DFT results

[r²SCAN] SrCaAg2As2 [P-3m1]: mean phonon frequency = 119 cm-1, Debye temperature of the mean phonon frequency = 229 K, widest phonon gap = 0 cm-1, zero point energy = 22.2 meV/atom, isochoric specific heat at 298 K = 0.294 J/(g K)
[r2SCAN+DMFT at 600 K with a fixed double counting, paramagnetic, with an assumed rate for phonons] Ti6Fe15Si7 [R-3], double counting: fixed, bands: r2scan, kelvin: 600 (remark: with mostly assumed scattering): resistivity at 600 K by DMFT = 3689 μΩ cm, Seebeck coefficient at 600 K by DMFT = -77 μV/K
[r²SCAN] La13Ga2 [P-1]: density = 6.19 g/cm³
[r²SCAN] ordered CaHf0.75Ti0.25O3 [R-3]: shear modulus = 65 GPa, Young's modulus = 170 GPa
[r²SCAN] NaSr2DyF8 [I-4m2]: formation energy = -4.12 eV/atom
[r²SCAN] Mg5Au2In2 [Cmce]: absorption of a small sphere in water (400 to 700 nm) = 8.8 μm²/μm³, absorption of a small sphere in water (700 to 1350 nm) = 2.0 μm²/μm³
[r²SCAN] 59ZrO2·35HfO2·6TiO2 glass (remark: a learned potential made the glass): static dielectric constant = 22.523
[r²SCAN] Ga7Al2 [P-31m]: colour CIELAB (L*) = 98, colour CIELAB (a*) = 0.00, colour CIELAB (b*) = 0.00, colour CIELAB (C*) = 0.00